Calculated properties

## RuZrSc4 (space group P4/mmm)
r2SCAN results
ΔHf: -0.22 eV per atom

## LuCu6O8 (space group Fm-3m)
r2SCAN+U results
ΔHf: -1.26 eV per atom

## ZrScGe2 (space group Amm2)
r2SCAN results
ΔHf: -0.88 eV per atom

## TlPb (space group P4/mmm)
r2SCAN results
ΔHf: 0.00 eV per atom

## HgZn(AsO4)(OH) (space group Pnma)
r2SCAN results
ΔHf: -1.22 eV per atom

## CoAu7 (space group Fm-3m)
PBEsol results
remark: not the ground state
ΔHf: 0.14 eV per atom

## RhScBa2O6 (space group Fm-3m)
r2SCAN results
ΔHf: -2.58 eV per atom

## FeWMg2 (space group F-43m)
r2SCAN results
ΔHf: 0.52 eV per atom